DFT results

## LiYTeSe (#160)
LDA results
static dielectric constant κ: 19.3

## K4HClBr2 (#10)
GGA-PBEsol results
static dielectric constant κ: 7.0

## Ag3VS4 (P-43m)
r2SCAN and r2SCAN+rVV10 results
static dielectric constant κ: 5.9

## Eu7Cl2F12 (#174)
r2SCAN and HSE06 results
static dielectric constant κ: 9.6

## stillwellite-type barium borophosphate
r²SCAN results
static dielectric constant κ: 7.8

## TaSbO5 (P4/n)
r2SCAN+D3(BJ) results
static dielectric constant κ: 19.4

## Ba2BiIrO6 (#2)
PBEsol+U results
static dielectric constant κ: 51.6

## Zn3Ti2O7 (#36)
r²SCAN results
static dielectric constant κ: 66.5